the study of adsorption in HSE06+D4 (starting from r2SCAN's structures) run on chalcopyrite AlCuS2(110) finished: energy change on hydrogen adsorption using the HSE06 hybrid functional with Grimme's D4 dispersion = 0.86 eV
the study of adsorption in HSE06+D4 (starting from r2SCAN's structures) run on Ca4IrO6(11-20) in R-3c, rhombohedral finished: energy change on hydrogen adsorption using the HSE06 hybrid functional with Grimme's D4 dispersion = -1.15 eV
the study of adsorption in HSE06+D4 (starting from r2SCAN's structures) run on Ag2Au4Sr(110) in I4/mmm, tetragonal finished: energy change on hydrogen adsorption using the HSE06 hybrid functional with Grimme's D4 dispersion = -0.13 eV, energy change on chlorine adsorption using the HSE06 hybrid functional with Grimme's D4 dispersion = -1.55 eV, difference in adsorption energies ΔE_ads(H) − ΔE_ads(Cl) from D4-corrected HSE06 = 1.42 eV
the study of adsorption in HSE06+D4 (starting from r2SCAN's structures) run on AuBi3Ni(001) in P2_1/m, monoclinic finished: energy change on hydrogen adsorption using the HSE06 hybrid functional with Grimme's D4 dispersion = 0.47 eV, adsorption energy E_ads of CO calculated using HSE06 with the D4 dispersion correction = -0.14 eV, ΔΔE_ads(H − CO) with the D4-corrected HSE06 hybrid functional = 0.61 eV
the study of adsorption in HSE06+D4 (starting from r2SCAN's structures) run on Cr3GaN in P-4m2, (100) surface finished: energy change on hydrogen adsorption using the HSE06 hybrid functional with Grimme's D4 dispersion = 0.01 eV, energy change on nitrogen adsorption using the HSE06 hybrid functional with Grimme's D4 dispersion = -0.09 eV, difference in adsorption energies ΔE_ads(H) − ΔE_ads(N) from D4-corrected HSE06 = 0.10 eV